Simulation summary

* IrLuSi3 (space group I4mm): hybrid DFT (HSE06) cell volume V 166.1 Å³, number of formula units Z 2
* AuRb2I (space group R-3m): DFT (r2SCAN) unit cell volume (hexagonal axes, 12 atoms) 557.8 Å³, volume per atom 46.49 Å³
* CaHf3N4 (space group Cmmm): DFT (PBEsol) cell volume 190.1 Å³, number of formula units Z 2
* CuLi2PO4 (space group Pmn2_1): hybrid DFT (HSE06) unit cell volume 162.9 Å³, number of atoms in the cell 16
* GaAgS2 (space group Cc): DFT (PBEsol) (remark: doubtful: it relaxed to a cell whose proportions differ from the given one's by over 8%) cell volume V (Z = 4) 335.0 Å³
* Ge7Sb (space group R3m): PET-OMat-S (machine-learned potential) unit cell volume (hexagonal axes) 512.0 Å³, number of formula units Z 3, volume per atom 21.33 Å³
* BiF3 (space group Cmcm): r2SCAN+D3(BJ) (remark: doubtful: two programs disagree under rVV10) volume of the conventional unit cell 214.7 Å³, number of formula units Z 4, volume per atom 13.42 Å³
* IrCoYGe2 (space group I-4m2): DFT (r2SCAN) conventional cell volume (Z = 2) 166.3 Å³
* Zn2BeTe3 (space group Imm2): DFT (PBEsol) unit cell volume 310.4 Å³, number of formula units Z 2
* ZrHfO (space group P3m1): DFT (r2SCAN) cell volume V (3 atoms) 47.07 Å³
* LuInS2 (space group P63/mmc): DFT (r2SCAN) unit cell volume (8 atoms) 195.7 Å³
* B20 AlPd: EAM (force field) volume of the unit cell (8 atoms) 128.7 Å³
* Mo2Nb2CN2 (space group Imm2): DFT (r2SCAN) volume of the conventional unit cell 161.5 Å³, number of atoms in the cell 14
* Sc2AlSi2 (space group C2/c): DFT (r2SCAN) volume of the conventional unit cell (20 atoms) 348.2 Å³
* YSc3In2P2N4 (space group C2/m): MACE-MPA-0 (machine-learned potential) volume of the conventional unit cell (Z = 2) 362.1 Å³
* SbO2 (space group I41/amd): DFT (r2SCAN) cell volume V (12 atoms) 183.8 Å³
* AlNiZr (space group P-62m): SevenNet-0 (machine-learned potential) unit cell volume 145.0 Å³, number of atoms in the cell 9, volume per atom 16.11 Å³
* Ba (space group Fm-3m): PET-OMat-S (machine-learned potential) volume of the unit cell (4 atoms) 261.5 Å³
* PrFe4Si2 (space group Cmmm): DFT (PBE) unit cell volume 205.8 Å³, number of atoms in the cell 14, volume per atom 14.70 Å³
* PbTiSr2O6 (space group I4/m): DFT (PBEsol) unit-cell volume 263.5 Å³, number of formula units Z 2
* GeSi2 (space group P3m1): PET-OMAD-S (machine-learned potential) cell volume V (Z = 2) 124.7 Å³
* Bi2CuVO7 (space group P-1): DFT (r2SCAN) unit cell volume 299.6 Å³, number of formula units Z 2
* CaFe2O4-type Ti2NaO4: DFT (r2SCAN) cell volume V 292.0 Å³, number of atoms in the cell 28
* RuAsSb (space group Pmn2_1): PET-OMat-S (machine-learned potential) cell volume (6 atoms) 116.7 Å³
* 1T-TaTe2 (space group P-3m1): SCAN+rVV10 unit-cell volume (Z = 1) 81.01 Å³, volume per atom 27.00 Å³
* OsDyB2 (space group Pnma): DFT (r2SCAN) cell volume 198.1 Å³, number of atoms in the cell 16
* V3Se4 (space group P-1): MACE-MPA-0 (machine-learned potential) volume of the conventional unit cell (Z = 1) 128.8 Å³
* Os2Mn8SiGe (space group C2/m): SevenNet-0 (machine-learned potential) unit-cell volume 284.8 Å³, number of formula units Z 2, volume per atom 11.87 Å³
* In2CdCsCl5 (space group I4/mcm): r2SCAN+rVV10 volume of the unit cell 1062 Å³, number of atoms in the cell 36, volume per atom 29.49 Å³
* H2Si2O3 (space group I213): DFT (r2SCAN) unit cell volume 623.8 Å³, number of formula units Z 4
* ordered Sn0.1Ge0.1Si0.8 (space group Imm2): revTPSS unit-cell volume (20 atoms) 433.4 Å³, volume per atom 21.67 Å³
* CuAu3 (space group I4/mmm): DFT (r2SCAN) cell volume (Z = 2) 129.2 Å³, volume per atom 16.15 Å³